{"compound": "CrNiAs", "space_group": "P-62m", "method": "r²SCAN+rVV10", "ΔEf [eV/atom]": -0.35}
{"compound": "TiIrSi2", "system": "(010)-cut slab, ~9 Å thick, indexed on the ordered crystal's axes, outermost Si replaced by Ge", "method": "DFT (PBEsol)", "calculated VBM–CBM gap [eV]": 0.00}
{"compound": "TaVWC2", "space_group": "R3m", "method": "DFT (PBEsol)", "lowest optical phonon frequency at Γ (imaginary shown as negative) [cm^-1]": 99.89, "phonon-induced electrical resistivity parallel to the basal plane at 300 K [uOhm cm]": 40.51, "phonon contribution to the c-axis resistivity at 300 K [uOhm cm]": 24.66, "EPC constant λ": 0.929, "electronic mean free path ℓ at 300 K [nm]": 2.617}
{"compound": "Ca2MgNi2", "space_group": "R-3, no. 148", "method": "DFT (PBE)", "calculated density [g cm⁻³]": 3.37, "E_compound − E_competing phases [meV/atom]": 64, "E_coh [eV/atom]": 3.06, "electronic DOS g(EF) [per eV per atom]": 0.52}
{"compound": "Li3Au", "space_group": "Fm-3m, no. 225", "system": "-3% uniaxial strain parallel to [001]", "method": "DFT (r2SCAN)", "calculated VBM–CBM gap [eV]": 0.00}
{"compound": "Mg2RhAs", "space_group": "Fm-3m, no. 225", "method": "DFT (PBEsol)", "calculated density [g cm⁻³]": 5.76, "electronic DOS g(EF) [per eV per atom]": 0.35}
{"compound": "Na2PtP", "space_group": "Cmcm, no. 63", "method": "r²SCAN+rVV10", "solar absorptance of a flat surface [%]": 67, "localised surface plasmon Q factor (−ε1/ε2) for 633 nm light": 0.00, "reflectance at 633 nm [%]": 36}
{"compound": "W4Ag", "space_group": "I4/mmm, no. 139", "method": "EAM (force field)", "lowest optical phonon frequency at Γ (imaginary shown as negative) [cm^-1]": 105.4}